Simulation summary

crystal & symmetry & case & theory & remark & result & experimental value \\
\hline
InGaSb2 & I-42d & - & r2SCAN+rVV10 & - & volume at 300 K 31.58 Å³/atom; density at 300 K 5.63 g/cm³; static bulk modulus 50 GPa; bulk modulus at 0 K 50 GPa; bulk modulus at 300 K 49 GPa; heat capacity at constant pressure at 300 K 96.4 J/(mol K) & - \\
tetragonal ZrTa2Rh & P4mm & - & DFT (r2SCAN) & - & energy above hull 107 meV/atom; cohesive energy 7.09 eV/atom; states at Fermi level 0.56 per eV per atom; unenhanced Sommerfeld coefficient 5.24 mJ/(mol K²); density 12.95 g/cm³; formation energy with spin-orbit coupling -0.337 eV/atom & - \\
rhombohedral La2Rh3Hg & R-3m & - & PBEsol+DMFT & - & electronic heat capacity coefficient γ 12.534 mJ/(mol K²) & - \\
orthorhombic BaSr2F8 & Immm & - & DFT (r2SCAN) & - & energy above hull 65 meV/atom; cohesive energy 4.55 eV/atom; states at Fermi level 0.63 per eV per atom; unenhanced Sommerfeld coefficient 16.4 mJ/(mol K²); density 4.75 g/cm³ & - \\
cubic H & Pa-3 & - & r2SCAN+rVV10 & At 298 K the displacement of H is too large for harmonic theory to hold & isochoric heat capacity (50 K) 0.65 k_B per atom; isochoric heat capacity (100 K) 1.66 k_B per atom; isochoric heat capacity (200 K) 2.24 k_B per atom; isochoric heat capacity (298 K) 2.38 k_B per atom; isochoric heat capacity (600 K) 2.47 k_B per atom; isochoric heat capacity (1000 K) 2.53 k_B per atom & - \\
rhombohedral NiIn2SnO6 & R3 & - & r2SCAN+U & - & isochoric heat capacity (50 K) 26 J/(mol K); isochoric heat capacity (100 K) 77 J/(mol K); isochoric heat capacity (200 K) 155 J/(mol K); isochoric heat capacity (298 K) 195 J/(mol K); isochoric heat capacity (600 K) 233 J/(mol K); isochoric heat capacity (1000 K) 243 J/(mol K) & - \\
hexagonal CaZnGa & P63/mmc & - & DFT (r2SCAN) & - & energy above hull 27 meV/atom; cohesive energy 2.59 eV/atom; states at Fermi level 0.40 per eV per atom; unenhanced Sommerfeld coefficient 2.79 mJ/(mol K²); density 4.58 g/cm³ & - \\
tetragonal Mn2Fe5SiB2 & P4/mbm & - & DFT (r2SCAN) & - & energy above hull 123 meV/atom; cohesive energy 4.84 eV/atom; states at Fermi level 0.33 per eV per atom; unenhanced Sommerfeld coefficient 7.8 mJ/(mol K²); density 7.20 g/cm³ & - \\
hexagonal La2Ni7Al12 & P-6 & - & DFT (r2SCAN) & - & energy above hull 70 meV/atom; cohesive energy 4.56 eV/atom; states at Fermi level 0.31 per eV per atom; unenhanced Sommerfeld coefficient 15.3 mJ/(mol K²); density 5.22 g/cm³ & - \\
tetragonal NiRh4IrGa2 & P4/mmm & - & DFT (r2SCAN) & - & energy above hull 103 meV/atom; cohesive energy 5.21 eV/atom; states at Fermi level 0.67 per eV per atom; unenhanced Sommerfeld coefficient 12.72 mJ/(mol K²); density 12.39 g/cm³; formation energy with spin-orbit coupling -0.315 eV/atom & - \\
PdSb2 & Pa-3 & - & DFT (r2SCAN) & - & energy above hull 0.0 meV/atom; cohesive energy 3.41 eV/atom; states at Fermi level 0.29 per eV per atom; unenhanced Sommerfeld coefficient 2.07 mJ/(mol K²); density 8.37 g/cm³; formation energy with spin-orbit coupling -0.341 eV/atom & density 8.625 g/cm³ (pyrite, 298 K) \\
Ag5Br6 & C2/m & - & r2SCAN+rVV10 & - & energy above hull 0.0 meV/atom; cohesive energy 2.67 eV/atom; states at Fermi level 0.37 per eV per atom; unenhanced Sommerfeld coefficient 9.6 mJ/(mol K²); density 6.26 g/cm³ & - \\
tetragonal Hf2Rh2In(100) surface & P4/mbm & 3.8-Å-thick slab & PBEsol+DMFT & - & electronic heat capacity coefficient γ 10.575 mJ/(mol K²) & - \\
tetragonal TaW2Mo2 & I4/mmm & - & PBEsol+DMFT & - & electronic heat capacity coefficient γ 4.205 mJ/(mol K²) & - \\
triclinic Au3SnSb3 & P-1 & - & r2SCAN+rVV10 & - & energy above hull 134 meV/atom; cohesive energy 3.27 eV/atom; states at Fermi level 0.39 per eV per atom; unenhanced Sommerfeld coefficient 6.37 mJ/(mol K²); density 10.01 g/cm³; formation energy with spin-orbit coupling 0.054 eV/atom & - \\
YNbSn & P4/nmm & (100) surface, 6.2 Å film & PBEsol+DMFT & - & electronic heat capacity coefficient γ 11.991 mJ/(mol K²) & - \\